crystal & symmetry & method & result \\
\hline
HfNb$_{2}$Mo & F$\bar{4}$3m & r²SCAN & cell volume (16 atoms) 289.0 Å³; volume per atom 18.06 Å³ \\
ZnSnSeTe & P3m1 & r2SCAN+rVV10 & unit cell volume 234.2 Å³; number of atoms in the cell 8; volume per atom 29.27 Å³ \\
Nb4GaB & Cmcm & r²SCAN & cell volume V (Z = 4) 366.0 Å³ \\
zinc-blende InN & - & GFN1-xTB (tight binding) & volume of the conventional unit cell 139.3 Å³; number of atoms in the cell 8 \\
rock-salt CsBr & Fm$\bar{3}$m & WC & volume of the unit cell (Z = 4) 370.1 Å³; volume per atom 46.26 Å³ \\
TiCoAl$_{2}$ & P4/mmm & GGA-PBEsol & volume of the conventional unit cell (4 atoms) 53.93 Å³ \\
Ga$_{2}$AlBAs$_{4}$ & P$\bar{4}$2m & GGA-PBEsol & unit cell volume 161.9 Å³; number of formula units Z 1 \\
CaLuPt$_{2}$ & Pm$\bar{3}$m & r²SCAN & cell volume V (16 atoms) 325.0 Å³ \\
Ge$_{3}$As$_{2}$Sb & C2/m & HSE06+D3 & unit cell volume (Z = 4) 608.9 Å³ \\
Hf$_{2}$TaSn & Cmcm & GGA-PBEsol & cell volume V 319.3 Å³; number of atoms in the cell 16; volume per atom 19.96 Å³ \\
Au$_{14}$ZnSn & P4/mmm & r²SCAN & unit cell volume (Z = 1) 282.4 Å³; volume per atom 17.65 Å³ \\
AuAg & Imma & EAM (force field) & cell volume V (16 atoms) 267.9 Å³ \\
K$_{2}$TaSbO$_{6}$ & P4/mmm & LDA & volume of the conventional unit cell 123.4 Å³; number of formula units Z 1 \\
Mg3Se2Te & Imm2 & GGA-PBEsol & cell volume 340.4 Å³; number of atoms in the cell 12; volume per atom 28.37 Å³ \\
Fe$_{4}$Pt$_{3}$Mn & Pmmm & GGA-PBEsol & volume of the conventional unit cell 105.2 Å³; number of atoms in the cell 8 \\
Mg$_{3}$SnSi$_{2}$N$_{6}$ & P31m & GGA-PBE & unit cell volume 143.9 Å³; number of formula units Z 1 \\
Sb$_{4}$S$_{3}$ & R$\bar{3}$m & r2SCAN+D3(BJ) & unit cell volume (hexagonal axes, Z = 6) 1102 Å³ \\
ZrTi$_{2}$NiSi$_{4}$ & Pm & GGA-PBE & unit cell volume 119.8 Å³; number of formula units Z 1 \\
MgNbPt$_{2}$ & P4/mmm & r²SCAN & unit cell volume 63.28 Å³; number of formula units Z 1; volume per atom 15.82 Å³ \\
Mg$_{3}$Rh$_{3}$Ga & Cmmm & LDA & conventional cell volume (28 atoms) 435.1 Å³ \\
In$_{2}$Ga$_{3}$As$_{5}$ & Imm2 & PET-OMat-S+D3(BJ) (machine-learned potential) & cell volume V 501.7 Å³; number of atoms in the cell 20; volume per atom 25.09 Å³ \\
Al4NPSb2 & R3m & optB88-vdW & unit cell volume (hexagonal axes) 540.2 Å³; number of formula units Z 3 \\
Pt4GeSi3 & Pm & r²SCAN & unit-cell volume (8 atoms) 123.4 Å³ \\
RhCo$_{2}$ & C2/m & MACE-MPA-0 (machine-learned potential) & cell volume 148.0 Å³; number of atoms in the cell 12 \\